Calculated properties

[r2SCAN] ThNi (Pnma, no. 62): Fermi-level density of states = 0.80 per eV per atom
[r2SCAN] PdAg4Zn15 (P4/mmm, no. 123): lightness in the CIE L*a*b* color space = 90, CIELAB a* = 1, CIELAB b* = 1, metric chroma C*_ab = 2
[r2SCAN] LaYMgZn (P4mm, no. 99): magnetic moment at the La site = 0.10 μ_B
[r2SCAN] ScMgCu4Al2 (P4/mmm, no. 123): resistivity–mean free path product along the worst axis = 18.8 ×10⁻¹⁶ Ω m²
[r2SCAN] Mg7ZnO8 (R-3m), In substituting for Mg (site 2 of 4), 4.76% In: unit-cell edge length a = 3.004 Å, lattice parameter c = 58.83 Å, average nearest-neighbor distance at the 6-coordinate dopant site = 2.263 Å, change in average atomic volume = 3.029 %
[r2SCAN] BaPm2F8 (C2/m): effective mass m_n* for electrons 25° away from [101] = 0.95 m_0, effective mass m_n* for electrons 3° away from [10−1] = 1.2 m_0, electron effective mass along b = 1.5 m_0
[HSE06] Bi2Se2S (0001) (R-3m, no. 166), top layer Se, then Bi, from the bulk band edges: CBM depth below vacuum = 5.06 eV
[r2SCAN+rVV10] K8CaPo6 (I-42m, no. 121): nearest-neighbour Po–Po distance = 3.19 Å, nearest-neighbour Ca–Po distance = 3.20 Å, nearest-neighbour K–K distance = 3.59 Å
[r2SCAN + spin-orbit coupling] Cs3Pb2I2Cl5 (I4/mmm, no. 139): valence-band spin splitting = 0.00 meV, valence-band linear Rashba/Dresselhaus spin-splitting coefficient = 0.00 eV Å, spin splitting of the conduction band = 0.00 meV, spin-splitting coefficient α_CB = 0.00 eV Å
[PBEsol] ordered Ta0.125Nb0.875 (P4/mmm, no. 123): DOS within ~0.2 eV of E_F = 1.498 states/eV per atom
[HSE06] ordered Ga0.75Al0.25N (Pm, no. 6), N self-interstitial: double donor level (2+/+) above E_v = 0.13 eV, double donor level (2+/+) below E_c = 3.59 eV, donor level (+/0) above E_v = 2.03 eV, donor level (+/0) below E_c = 1.68 eV, acceptor level (0/-) above E_v = 2.41 eV, acceptor level (0/-) below E_c = 1.30 eV
[r2SCAN] CaRh2B2 (Fddd, no. 70): resistivity–mean free path product along the worst axis = 67.2 ×10⁻¹⁶ Ω m²